DFT results

Crystal & Symmetry & Functional & Result \\
\hline
HfCo2Zn & P4/mmm & r²SCAN & cell volume 55.20 Å³; number of formula units Z 1 \\
Zr$_{7}$WN$_{8}$ & Fm-3m & r²SCAN & cell volume (64 atoms) 753.3 Å³ \\
Heusler Au$_{2}$MnAl & - & r²SCAN & cell volume (Z = 4) 257.9 Å³; volume per atom 16.12 Å³ \\
Hf$_{3}$PSe$_{3}$ & Pm-3m & r²SCAN+rVV10 & cell volume 147.0 Å³; number of formula units Z 1 \\
Y$_{2}$Ir$_{6}$Al$_{3}$B & P-6m2 & r²SCAN & cell volume 193.0 Å³; number of formula units Z 1; volume per atom 16.08 Å³ \\
Tm$_{4}$BS$_{3}$ & R-3m & GGA-PBEsol & cell volume (hexagonal axes, Z = 3) 454.8 Å³ \\
Co3Cu5 & P4/mmm & LDA & cell volume (Z = 1) 84.59 Å³ \\
double perovskite Ca$_{3}$ReO$_{6}$ & - & r²SCAN & cell volume (Z = 2) 255.4 Å³ \\
Te3As4 & R-3m & rev-vdW-DF2 & cell volume (hexagonal axes) 545.3 Å³; number of atoms in the cell 21 \\
La$_{3}$Sc$_{3}$P$_{2}$As$_{3}$Sb & Cm & PET-MAD-S 1.6 (machine-learned potential) & cell volume (24 atoms) 612.0 Å³; volume per atom 25.50 Å³ \\
Sb$_{4}$P$_{3}$Cl$_{3}$ & Cm & MACE-MPA-0 (machine-learned potential) & cell volume 639.8 Å³; number of atoms in the cell 20 \\
Co5PdSe8 & F-43m & r²SCAN & cell volume (56 atoms) 1003 Å³; volume per atom 17.91 Å³ \\